Simulation summary

* ZrSi2 (P21/m): PET-MAD-S 1.6 (machine-learned potential) volume of the unit cell 100.5 Å³, number of atoms in the cell 6
* O5Sc2W (P2_1/c): r2SCAN unit cell volume (32 atoms) 363.8 Å³